phonons alone in r2SCAN, at 300 K run on TaNbN in P4/nmm finished: electron λ_mfp (300 K, r2SCAN) = 4.6 nm
phonons alone in r2SCAN, at 300 K run on La2Rh4Ga3 in Cmce finished: electron λ_mfp (300 K, r2SCAN) = 4.0 nm